Simulation summary

With r2SCAN, harmonic, at constant volume, we obtain for cubic Mg<sub>26</sub>HgSe<sub>27</sub> (magnesium mercury selenide) in Fm-3m an isochoric heat capacity at 298 K from r2SCAN harmonic lattice dynamics of 1274 J/(mol K). With r2SCAN, harmonic, at constant volume, we obtain for Ti2NiSi2 in Immm an isochoric heat capacity at 298 K from r2SCAN harmonic lattice dynamics of 107.0 J/(mol K). Calculations on tetragonal Cs<sub>2</sub>AuBr<sub>5</sub> (cesium gold bromide) in I4mm with r2SCAN+rVV10, harmonic, at constant volume yield an isochoric heat capacity at 298 K from r2SCAN harmonic lattice dynamics of 195.2 J/(mol K). Calculations on tetragonal Ti<sub>5</sub>N<sub>7</sub> (titanium nitride) in P4/mmm with r2SCAN, harmonic, at constant volume yield an isochoric heat capacity at 298 K from r2SCAN harmonic lattice dynamics of 220 J/(mol K). With r2SCAN, harmonic, at constant volume, we obtain for Ni7Ge4 in Imm2 an isochoric heat capacity at 298 K from r2SCAN harmonic lattice dynamics of 256 J/(mol K). Calculations on CsCl-type TmAu in Pm-3m with r2SCAN, harmonic, at constant volume yield an isochoric heat capacity at 298 K from r2SCAN harmonic lattice dynamics of 49.4 J/(mol K). Calculations on Os3P3Te2Se in P21/c (element: Te) with r2SCAN+rVV10, harmonic, at constant volume yield an isochoric heat capacity at 298 K from r2SCAN harmonic lattice dynamics of 197.1 J/(mol K). With r2SCAN, harmonic, at constant volume, we obtain for trigonal CaBAsO<sub>5</sub> in P3<sub>1</sub> an isochoric heat capacity at 298 K from r2SCAN harmonic lattice dynamics of 130.4 J/(mol K). With r2SCAN, harmonic, at constant volume, we obtain for trigonal Zn<sub>4</sub>Ta<sub>2</sub>O<sub>9</sub> (zinc tantalum oxide) in P-3c1 (element: Zn) an isochoric heat capacity at 298 K from r2SCAN harmonic lattice dynamics of 294 J/(mol K). With r2SCAN, harmonic, at constant volume, we obtain for AgZn2InS4 in I-42m an isochoric heat capacity at 298 K from r2SCAN harmonic lattice dynamics of 182.4 J/(mol K). With r2SCAN, harmonic, at constant volume, we obtain for cubic Hf<sub>3</sub>Si (hafnium silicide) in Pm-3n an isochoric heat capacity at 298 K from r2SCAN harmonic lattice dynamics of 96.0 J/(mol K). Calculations on tetragonal TlAgI<sub>2</sub> (thallium silver iodide) in I4/mcm with r2SCAN+rVV10, harmonic, at constant volume yield an isochoric heat capacity at 298 K from r2SCAN harmonic lattice dynamics of 98.8 J/(mol K). Calculations on cubic Laves phase yttrium dialuminide (YAl2) with r2SCAN, harmonic, at constant volume yield an isochoric heat capacity at 298 K from r2SCAN harmonic lattice dynamics of 68.4 J/(mol K). With r2SCAN+rVV10, harmonic, at constant volume, we obtain for orthorhombic Ca<sub>2</sub>GeS<sub>4</sub> in Pnma an isochoric heat capacity at 298 K from r2SCAN harmonic lattice dynamics of 157.5 J/(mol K). Calculations on tetragonal intermetallic Pd<sub>2</sub>Cu<sub>3</sub> in I4/mmm with r2SCAN, harmonic, at constant volume yield an isochoric heat capacity at 298 K from r2SCAN harmonic lattice dynamics of 118.0 J/(mol K). With r2SCAN, harmonic, at constant volume, we obtain for perovskite potassium zinc fluoride (KZnF3) in Pm-3m (element: F) an isochoric heat capacity at 298 K from r2SCAN harmonic lattice dynamics of 112.0 J/(mol K). Calculations on trigonal ScGa<sub>2</sub>RhO<sub>6</sub> (scandium gallium rhodium oxide) in P-3m1 with r2SCAN, harmonic, at constant volume yield an isochoric heat capacity at 298 K from r2SCAN harmonic lattice dynamics of 183 J/(mol K). With r2SCAN, harmonic, at constant volume, we obtain for monoclinic LiAlH<sub>4</sub> (lithium aluminum hydride) in P2<sub>1</sub>/c an isochoric heat capacity at 298 K from r2SCAN harmonic lattice dynamics of 64.8 J/(mol K). Calculations on tetragonal ScPt<sub>5</sub>Ge (scandium platinum germanide) in P4/mmm with r2SCAN, harmonic, at constant volume yield an isochoric heat capacity at 298 K from r2SCAN harmonic lattice dynamics of 166.6 J/(mol K). With r2SCAN, harmonic, at constant volume, we obtain for FeSi-type PdGa an isochoric heat capacity at 298 K from r2SCAN harmonic lattice dynamics of 47.8 J/(mol K). Calculations on monoclinic MgSn<sub>2</sub>O<sub>5</sub> (magnesium tin oxide) in C2/c with r2SCAN, harmonic, at constant volume yield an isochoric heat capacity at 298 K from r2SCAN harmonic lattice dynamics of 148.8 J/(mol K). With r2SCAN, harmonic, at constant volume, we obtain for cubic Mg<sub>32</sub>Si<sub>15</sub>C in Im-3m (element: C) an isochoric heat capacity at 298 K from r2SCAN harmonic lattice dynamics of 1070 J/(mol K). Calculations on cubic BaIn<sub>2</sub>O<sub>4</sub> (barium indium oxide) in Fd-3m with r2SCAN, harmonic, at constant volume yield an isochoric heat capacity at 298 K from r2SCAN harmonic lattice dynamics of 146.3 J/(mol K). Calculations on monoclinic Be<sub>3</sub>Zn<sub>3</sub>P<sub>4</sub> (beryllium zinc phosphide) in Pm with r2SCAN, harmonic, at constant volume yield an isochoric heat capacity at 298 K from r2SCAN harmonic lattice dynamics of 211 J/(mol K).